compound, symmetry, case, method, result
Co2ScTi, P4/mmm, -, r2SCAN with spin–orbit coupling, orbital moment of Co for c-axis magnetisation 0.040 Bohr magnetons; μ_orb of Co (spins ∥ a) 0.040 Bohr magnetons
Cd4SnSe5, I4/mmm, "(100) surface, 4.0 Å film", EV93, surface electron affinity 3.42 eV
BaPt(BO3)2, R-3, at 600 K, DFT-r2SCAN, phononic part of the thermal conductivity for heat flow along the crystallographic a axis 4.2 W/mK; κL along b 4.2 W/mK; lattice thermal conductivity κl in the c direction 2.2 W/mK
triplite manganese(II) phosphate fluoride, -, -, r2SCAN+U, hole eff. mass (b direction) 1.6 mₑ; effective mass of holes at 17° to the bc-plane normal 13 mₑ
beta-magnesium molybdate, C2/m, -, vdW-DF-cx, a 10.325 Å; lattice constant b 9.317 Å; unit-cell edge length c 7.072 Å; unit cell parameter beta 107.06 deg
F7K3Ni2, I4/mmm, -, r2SCAN+U, elastic shear modulus 32 GPa; Young's modulus (Y) 82 GPa
Br3MnNa, R-3, -, DFT-HSE06, calculated band gap Eg 4.74 eV
Cr2S6Tl2U, C2/m, -, DFT-r2SCAN, electron effective mass along a 0.82 mₑ; electron effective mass along [010] 0.96 mₑ